CePdGeH [P4/nmm, No. 129] | DFT-r2SCAN | formation energy per atom -0.81 eV/atom
intermetallic Ti6Pt7Al16 [Fm-3m, No. 225] | DFT-r2SCAN | formation energy per atom -0.88 eV/atom
In6PAs4Sb [P3m1, No. 156] | rSCAN | formation energy per atom -0.33 eV/atom
LaYLuAlO6 [R3, No. 146] | DFT-PBEsol | formation energy per atom -3.41 eV/atom